First-principles data

At the r²SCAN+rVV10 level, RaPbBr4 (space group #123) shows a net magnetic moment μ of 0.00 Bohr magnetons per atom.
In experiments on unstrained CdS (P63mc), the electron mass is 0.21 m_e (average weighted mass). At the PBE level, zinc-blende CdS ((111) plane strained biaxially by -1.5%) shows an electron effective mass of 0.12 m₀.
According to PW91+SOC, Al3P2Sb (space group I-4m2) (on the lattice of Ga3P2Sb) (remark: doubtful) has an electron effective mass of 0.33 m₀.
According to PBE, MoSnPt2S8 (space group #12) has a theoretical energy band gap of 0.00 eV.
At the SevenNet-l3i5+D3(BJ) (machine-learned potential) level, a sheet of Al2SeS (two layers, turned 180°, Se over S) shows an interlayer binding energy of the bilayer of 0.152 J/m2.
At the PET-MAD-S 1.6 (machine-learned potential) level, ZrWN (space group #129) shows a Hill-averaged shear modulus G_H of 70.98 GPa, a VRH Young's modulus of 187.9 GPa, a C11 of 293.3 GPa, a C12 of 195.6 GPa, a C13 of 109.2 GPa and a C33 of 229.7 GPa.
According to GW (G₀W₀@PBE), Al2InN3 (space group #164) has a theoretical E_g (direct) of 4.102 eV.
At the PBEsol level, K2Pb2S3 (space group P21/m) shows a net magnetic moment μ of 0.00 Bohr magnetons per atom.
According to r2SCAN, ordered Hf0.25Zr0.25Ti0.5N (space group #119) has a bulk modulus of 275 GPa.
As measured, TiO2 (rutile, P42/mnm) has an electronic permittivity of 7.3 (square of refractive index). According to r2SCAN, TiO2 (space group #10) has an electronic dielectric constant of 6.37, a lowest optic-mode frequency ω_opt,min of -69 1/cm, a maximum phonon frequency ω_max at Γ (with NAC) of 882 1/cm, a maximum principal value of the titanium Born effective charge tensor of 7.98 e and a refractive index for light polarised along the slowest principal axis of 2.72.
According to PBEsol, CaCN2 (space group #166) ((0001) plane strained biaxially by +0.75%) has an ε_zz (z normal to the (0001) plane) of -0.401 %.
When Al2La (Fd-3m) is measured, the density is 4.74 g/cm³ (X-ray density) and a = 8.18 Å (C15 (Cu2Mg type), diffraction). At the PBEsol level, cubic Laves phase Al2La (space group #227) shows a volumetric mass density of 4.893 g/cm^3, an average distance from each atom to its closest neighbor of 3.014 angstrom, a unit-cell edge length a of 8.060 angstrom and a mean Al-site bond distance (CN = 6) of 2.850 angstrom.
At the r2SCAN level, UMg2Pt2 (space group I4/mmm) (remark: the magnetic order is undecided) shows a largest local moment of 2.24 Bohr magnetons, a magnetic polarization J of 0.32 T, an unsigned degree of spin polarisation at E_F of 27 % and an energy advantage of parallel spin alignment over the best alternative arrangement of 3 meV per magnetic atom.
At the PBEsol level, ScAgAu3 (space group #8) shows a volumetric mass density of 14.37 g/cm^3 and a density of states at the Fermi level of 0.29 per eV per atom.
At the r²SCAN0 level, Pb2TiSnO6 (space group #25) ((010) plane strained biaxially by +1.5%) shows a theoretical energy band gap of 4.04 eV.
At the LDA level, rock-salt BaSe shows a Hill-averaged shear modulus G_H of 24.32 GPa, a VRH Young's modulus of 61.73 GPa, a C11 of 105.2 GPa, a C12 of 14.17 GPa, a C44 of 15.54 GPa and a Hill-averaged Poisson ratio of 0.269.